CuSn2P2 (R-3m) | DFT-PBE | cell volume (hexagonal axes, 15 atoms): 321.8 Å³
β-Hf2O(PO4)2 | DFT-r2SCAN | conventional cell volume (52 atoms): 679.1 Å³ | volume per atom: 13.06 Å³
α-CsPbCl3 | BEEF-vdW | volume of the unit cell (Z = 1): 193.4 Å³ | volume per atom: 38.69 Å³
Rb2CsScF6 (I4/m) | DFT-r2SCAN | cell volume V: 409.6 Å³ | number of formula units Z: 2
TlHfSe2 (P-3m1) | r2SCAN+rVV10 | cell volume: 101.5 Å³ | number of atoms in the cell: 4
W3MoS8 (Imm2) | MACE-MPA-0+D3(BJ) (machine-learned potential) | volume of the unit cell: 431.0 Å³ | number of formula units Z: 2
Cd2AsI (R-3m, No. 166) | MACE-MPA-0 (machine-learned potential) | volume of the conventional unit cell (hexagonal axes): 336.0 Å³ | number of atoms in the cell: 12 | volume per atom: 28.00 Å³
HfAuAg (I4mm, No. 107) | DFT-PBEsol | volume of the unit cell (6 atoms): 107.5 Å³
ZnCdHg3STe4 (Cm) | DFT-HSE06 | conventional cell volume: 639.1 Å³ | number of formula units Z: 2 | volume per atom: 31.96 Å³
Au2InScSe3S (P1, No. 1) | PET-MAD-S 1.6 (machine-learned potential) | conventional cell volume: 196.6 Å³ | number of formula units Z: 1 | volume per atom: 24.58 Å³
TaPt (Cmcm, No. 63) | TM | cell volume (Z = 4): 131.0 Å³
Ga4GeSb2Se (I-42m, No. 121) | HSE06+D3 | volume of the unit cell: 405.8 Å³ | number of atoms in the cell: 16
Sc3SbSTe5 (R3m, No. 160) | r2SCAN+D3(BJ) | volume of the conventional unit cell (hexagonal axes): 873.1 Å³ | number of atoms in the cell: 30 | volume per atom: 29.10 Å³
LuAlF6 (P312, No. 149) | DFT-r2SCAN | cell volume (8 atoms): 100.3 Å³
Pb4HgSeTe4 (R3m, No. 160) | rev-vdW-DF2 | volume of the conventional unit cell (hexagonal axes, Z = 3): 1005 Å³
antiferroelectric orthorhombic PbHfO3 | DFT-r2SCAN | cell volume V: 563.6 Å³ | number of formula units Z: 8
rutile TiO2 (P42/mnm, No. 136) | revTPSS | cell volume (6 atoms): 63.12 Å³ | volume per atom: 10.52 Å³
PbSiS3 (R3c, No. 161) | PET-OMat-S (machine-learned potential) | unit-cell volume (hexagonal axes, 30 atoms): 866.7 Å³
GeSi4 (R3m, No. 160) | PET-OMat-S (machine-learned potential) | conventional cell volume (hexagonal axes): 629.6 Å³ | number of formula units Z: 6
Mg3SbN (P63/mmc, No. 194) | DFT-r2SCAN | unit cell volume (Z = 6): 502.5 Å³
HfMoO5 (Pm, No. 6) | DFT-PBE | conventional cell volume: 97.81 Å³ | number of formula units Z: 1
rock-salt YN (Fm-3m, No. 225) | DFT-r2SCAN | volume of the conventional unit cell: 117.4 Å³ | number of formula units Z: 4
hexagonal close-packed Al | DFT (LDA) | unit-cell volume (2 atoms): 31.53 Å³
Bi3Ga5O12 (Ia-3d, No. 230) | DFT-r2SCAN | unit-cell volume (Z = 8): 1970 Å³
ordered Li3As0.5Sb0.5 (P-6m2, No. 187) | HSEsol | volume of the conventional unit cell (8 atoms): 139.2 Å³
Cd2ZnS3 (P3m1, No. 156) | Stillinger-Weber (force field) | unit-cell volume (6 atoms): 138.0 Å³ | volume per atom: 22.99 Å³
YInN2 (R-3m, No. 166) | SevenNet-l3i5 (machine-learned potential) | unit-cell volume (hexagonal axes): 165.7 Å³ | number of atoms in the cell: 12
ceria (CeO2) | DFT-PBEsol | unit cell volume (Z = 4): 157.3 Å³
SrTaF7 (P21/m) | SevenNet-0+D3(BJ) (machine-learned potential) | unit-cell volume: 242.4 Å³ | number of formula units Z: 2
In2BN3 (P3m1, No. 156) | DFT-r2SCAN | unit cell volume: 149.2 Å³ | number of formula units Z: 2
LaYSeTe (R3m, No. 160) | DFT-HSE06 | cell volume V (hexagonal axes): 342.2 Å³ | number of formula units Z: 3 | volume per atom: 28.52 Å³
Ba5SrLa2Zn8 (I4/mmm, No. 139) | PET-MAD-S 1.6 (machine-learned potential) | unit cell volume (32 atoms): 995.4 Å³ | volume per atom: 31.11 Å³